First-principles data

Task: estimate the r2SCAN result for monoclinic W<sub>3</sub>InMn<sub>2</sub>Se<sub>8</sub> [Cm].
Answer: conventional cell volume (28 atoms) 618.2 Å³

Task: estimate the MACE-MPA-0 (machine-learned potential) result for rhombohedral ZnPdPtSr [R3m].
Answer: conventional cell volume (hexagonal axes) 269.2 Å³ and number of formula units Z 3

Task: estimate the r2SCAN result for NbO(AsO4) [P4/n].
Answer: conventional cell volume 176.1 Å³ and number of atoms in the cell 14

Q: What does r2SCAN give for tetragonal ordered Rb<sub>0.5</sub>Na<sub>0.5</sub>LiTe [P4mm]?
A: The conventional cell volume (6 atoms) is 183.0 Å³.

Task: estimate the PBEsol result for orthorhombic ordered LaZn<sub>0.5</sub>Hg<sub>2.5</sub>Si [Amm2].
Answer: conventional cell volume (20 atoms) 439.2 Å³

Task: estimate the r2SCAN+U result for Cs3KPu2Br9 [P-1].
Answer: conventional cell volume 631.0 Å³ and number of atoms in the cell 15

Task: estimate the r2SCAN result for orthorhombic GaZn<sub>2</sub>Ca<sub>6</sub> [Immm].
Answer: conventional cell volume 1094 Å³ and number of atoms in the cell 36

Task: estimate the PET-OMAD-S (machine-learned potential) result for monoclinic ordered Cs<sub>0.25</sub>Rb<sub>0.25</sub>K<sub>0.5</sub>CdAs [C2/m].
Answer: conventional cell volume (24 atoms) 747.8 Å³ and volume per atom 31.16 Å³

Q: What does LDA give for Ti4S2Se3Te3 [P3m1]?
A: The conventional cell volume (12 atoms) is 264.8 Å³.

Task: estimate the r2SCAN result for NaZnBi6 [R3m].
Answer: conventional cell volume (hexagonal axes, Z = 6) 1603 Å³

Task: estimate the PET-OMat-S (machine-learned potential) result for Cs4STe [R-3m].
Answer: conventional cell volume (hexagonal axes) 962.5 Å³, number of formula units Z 3 and volume per atom 53.47 Å³

Q: What does r2SCAN+rVV10 give for orthorhombic SbAs<sub>3</sub>S<sub>4</sub>F<sub>6</sub> [Pbcm]?
A: The conventional cell volume is 1124 Å³ and the number of formula units Z is 4.